Calculated properties

MgBeSe2 in Cm, #8
functional: DFT-r2SCAN
energy separation ΔE to the next valence band: 0.09 eV

KTaMoO6 in P3, #143
functional: DFT-r2SCAN
energy separation ΔE to the next valence band: 0.01 eV

calcium magnesium disilicate (CaMgSi2O6) in C2/c, #15
functional: DFT-r2SCAN
energy separation ΔE to the next valence band: 0.18 eV

Ba7Sn(BO3)6 in R-3, #148
functional: DFT-r2SCAN
energy separation ΔE to the next valence band: 0.00 eV

MgCd4O5 in I4/mmm, #139
functional: DFT-r2SCAN
energy separation ΔE to the next valence band: 0.00 eV

C17H13ClN2O in P-1, #2
functional: r2SCAN+rVV10
energy separation ΔE to the next valence band: 0.13 eV

NaTlWS4 in P21/m
functional: r2SCAN+rVV10
energy separation ΔE to the next valence band: 0.00 eV

BaAuSeF in Cmme, #67
functional: DFT-r2SCAN
energy separation ΔE to the next valence band: 0.35 eV

Rb4PmAc3O8 in R-3m, #166
functional: DFT-r2SCAN
energy separation ΔE to the next valence band: 0.00 eV

Fr2ThI6 in Fm-3m, #225
functional: r2SCAN+rVV10
energy separation ΔE to the next valence band: 0.00 eV

Cs3BeCl5 in I4/mcm, #140
functional: r2SCAN+rVV10
energy separation ΔE to the next valence band: 0.00 eV

Na2DyBiS4 in P2/m, #10
functional: DFT-r2SCAN
energy separation ΔE to the next valence band: 0.62 eV

TiSn3O8 in Immm, #71
functional: DFT-r2SCAN
energy separation ΔE to the next valence band: 0.53 eV

C12H24HgI2O6 in C2/m, #12
functional: r2SCAN+rVV10
energy separation ΔE to the next valence band: 0.00 eV

Na2ZrTeSe2 in C2/m
functional: r2SCAN+rVV10
energy separation ΔE to the next valence band: 0.17 eV

BaCaF4 in I41/amd, #141
functional: DFT-r2SCAN
energy separation ΔE to the next valence band: 0.00 eV

Sr3Ca2(PO4)3F in P1
functional: DFT-r2SCAN
energy separation ΔE to the next valence band: 0.01 eV

AgGeTaO5 in C2/c, #15
functional: DFT-r2SCAN
energy separation ΔE to the next valence band: 0.04 eV

RbBr2F11 in I4/mcm
functional: DFT-r2SCAN
energy separation ΔE to the next valence band: 0.00 eV

AgTaTeO6 in P-31c, #163
functional: DFT-r2SCAN
energy separation ΔE to the next valence band: 0.03 eV

vacancy-ordered layered perovskite caesium bismuth bromide
functional: r2SCAN+rVV10
energy separation ΔE to the next valence band: 0.52 eV

TlBiCr2O8 in P-3, #147
functional: DFT-r2SCAN
energy separation ΔE to the next valence band: 0.62 eV

C15H12Br2N2O3 in Cc, #9
functional: r2SCAN+rVV10
energy separation ΔE to the next valence band: 0.00 eV

Ag2CdIBr3 in P1, #1
functional: r2SCAN+rVV10
energy separation ΔE to the next valence band: 0.02 eV

CdAl2B28 in P1, #1
functional: DFT-r2SCAN
energy separation ΔE to the next valence band: 0.02 eV

CaZn2F6 in C2/m, #12
functional: DFT-r2SCAN
energy separation ΔE to the next valence band: 0.04 eV

BaPb4Cl10 in R-3m
functional: r2SCAN+rVV10
energy separation ΔE to the next valence band: 0.11 eV

C11H14ClN3O in P21, #4
functional: r2SCAN+rVV10
energy separation ΔE to the next valence band: 0.00 eV

RbK3Cd2Sn2 in Pm, #6
functional: DFT-r2SCAN
energy separation ΔE to the next valence band: 0.50 eV

copper silver sulfide (AgCuS) in Fddd, #70
functional: DFT-r2SCAN
energy separation ΔE to the next valence band: 0.00 eV

LiCdPaS4 in Imma, #74
functional: DFT-r2SCAN
energy separation ΔE to the next valence band: 0.16 eV

Rb2AgCuF8 in Immm, #71
functional: DFT-r2SCAN
energy separation ΔE to the next valence band: 0.08 eV